Calculated properties

Compound; Space group; Case; Theory; Remark; Result; lab value
ScCuSeTe; R-3m; -; GGA-PBEsol; -; frequency of the lowest Γ-point optical mode (negative values denote imaginary frequencies) 33.77 cm-1; -
La2Pt8B; Amm2; -; r²SCAN; -; "PDOS(E_F) of lanthanum 5d orbitals per eV per atom of La 0.17; PDOS(E_F) of lanthanum 4f orbitals per eV per atom of La 0.028; PDOS(E_F) of platinum 5d orbitals per eV per atom of Pt 0.28; PDOS(E_F) of boron 2p orbitals per eV per atom of B 0.15"; -
Sc2Rh3Zn; P-3m1; -; r²SCAN; -; "hyperbolic window width 0.00 eV; ⟨ε_2^inter⟩ (800–2500 nm) 40"; -
magnesium sulfide; Fm-3m; temperature: 300; Boltzmann equation in PET-MAD, on a structure that the potential relaxed and DFT didn't; -; "relative coherence contribution to the lattice thermal conductivity at room temperature (BTE, machine-learned potential) 1.00 %; MLIP-BTE ratio of four-phonon to total scattering for heat-conducting modes at room temperature 20.3 %; mean free path above which phonons carry half of the heat at room temperature (Boltzmann transport, machine-learned potential) 20.4 nm; κ_ph(300 K) along a from Boltzmann transport with a machine-learned force field 17.85 W m-1 K-1; κ_L along b at room temperature (BTE, MLIP) 17.85 W m-1 K-1; phonon thermal conductivity along the c axis at room temperature from the BTE with an ML potential 17.85 W m-1 K-1"; -
Sc2AuZn3; Pmm2; -; r²SCAN; -; "real part of the dielectric function at 633 nm -6.2; Im(ε) at 633 nm 14"; -
Pt2Rh2CuAl3; Pmmm; 1 + 1 superlattice; r²SCAN; -; average DOS within approximately ±0.4 eV of the Fermi level 0.269 states/eV per atom; -
YRu4Sn6; I-42m; -; r²SCAN; -; "resistivity at room temperature with current parallel to a 280 μΩ·cm; resistivity parallel to c at room temperature 250 μΩ·cm"; -
Nd5Fe2B6; R-3m; -; r²SCAN; -; "single-crystal elastic constant C11 233 GPa; single-crystal elastic constant C12 35.6 GPa; single-crystal elastic constant C13 35.0 GPa; single-crystal elastic constant C33 86.1 GPa; single-crystal elastic constant C44 43.1 GPa; single-crystal elastic constant C14 0.6 GPa"; -
wurtzite gallium nitride; P6_3mc; Li replacing Ga (Li_Ga); HSE; -; "ε(-2/-1) − E_v 1.14 eV; E_c − ε(-2/-1) 2.06 eV"; -
BaZnSbTe4; P-1; -; r²SCAN; -; net spin moment 0.00 μB/atom; -
C12H12N2O4; P-1; -; r²SCAN+rVV10; -; "energy above the convex hull 160 meV/atom; cohesive energy per atom 5.06 eV/atom; ρ 1.53 g cm⁻³"; -
SrZn2Bi2; C2/m; -; optB86b-vdW; -; average DOS within approximately ±0.4 eV of the Fermi level 0.102 states/eV per atom; -
SrNiIrAs2; I-4m2; -; r²SCAN; -; "PDOS(E_F) of strontium 4d orbitals per eV per atom of Sr 0.45; PDOS(E_F) of nickel 3d orbitals per eV per atom of Ni 0.53; PDOS(E_F) of iridium 5d orbitals per eV per atom of Ir 0.68; PDOS(E_F) of arsenic 4s orbitals per eV per atom of As 0.038; PDOS(E_F) of arsenic 4p orbitals per eV per atom of As 0.44"; -
α-quartz silica; -; Mg replacing Si neighboring C replacing Si (Mg_Si–C_Si); PBE0; C_Si–Mg_Si can rearrange into a lower defect; "pairing energy for (C_Si–Mg_Si)′ from C_Si^× + Mg_Si′ (positive = bound) 1.18 eV; pairing energy for (C_Si–Mg_Si)′′ from C_Si^× + Mg_Si′′ (positive = bound) 0.89 eV"; -
rock-salt titanium nitride; Fm-3m; -; PBE+D3; -; "isotropic modulus of rigidity 202 GPa; effective isotropic Young modulus Y 494 GPa; orientation-averaged Poisson's ratio 0.223; elastic constant C11 648 GPa; elastic constant C12 122 GPa; elastic constant C13 122 GPa"; shear modulus = 173 GPa (Brillouin scattering), Young's modulus = 440 GPa, Poisson's ratio = 0.19 (cubic), C11 = 631 GPa (cubic), C12 = 165 GPa (cubic)
CaY2Ru; P4/mmm; -; r²SCAN; -; "average net Bader charge per Y atom 0.79 e; average net Bader charge per Ru atom -2.38 e"; -
CaFeV(P2O7)2; P1; -; r²SCAN+U; Some of its fitted couplings may be false, so none of these values can be relied on; T_CW -11 K; -
Ca3SbBO3; P6_3/mmc; Si replacing B (Si_B), growth conditions giving the lowest defect formation energy; r²SCAN with HSE06 band edges; -; formation energy with the Fermi level at midgap 1.63 eV; -
Hf2TaCo2; Immm; -; r²SCAN; metallic, and in good metals electrons carry most of the heat; "ratio of bulk modulus to shear modulus 3.55; longitudinal speed of sound 4.27 km/s; shear sound velocity 1.93 km/s; Debye velocity 2.18 km/s; T_Debye 255 K; κ_min 0.70 W m-1 K-1"; -
cesium octafluororhenate(VII); P4/nmm; electrons in the conduction band; HSE06 + spin-orbit coupling; The electrons are so heavy that they may hop rather than move in bands, which the calculation assumes; "thermopower at room temperature for a doping level of 1e+18 cm⁻³ -801 μV/K; thermopower at room temperature for a doping level of 1e+19 cm⁻³ -603 μV/K; thermopower at room temperature for a doping level of 1e+20 cm⁻³ -404 μV/K; thermopower at room temperature for a doping level of 1e+21 cm⁻³ -200 μV/K"; -
(010)-oriented ordered Hg0.5Zn0.5Se surface; Pna2_1; terminated by Se over HgZn, from the bulk band edges; r²SCAN+rVV10; -; VBM depth below vacuum 5.63 eV; -
La6Si2BiTe3; C2/m; -; r²SCAN+rVV10; -; cell volume per atom 33.4 Å³ per atom; -
Sr3Ga4O9; P-1; gap: HSE06, wavelength: 589, thickness: 500; r²SCAN with independent particles and HSE06's gap, at long wavelengths; -; "long-wavelength refractive index (IPA) 1.729; static birefringence Δn (IPA) 0.016"; -
HfCo4Rh; F-43m; -; r²SCAN; -; "unscreened intraband plasma energy 3.34 eV; first (lowest) plasmon energy 9.58 eV; plasmonic quality factor −ε_1/ε_2 at 633 nm 0.32; solar-weighted absorptance of an optically thick sample 35 %; VLT (10 nm film) 22 %; ⟨ε_2^inter⟩ (800–2500 nm) 64"; -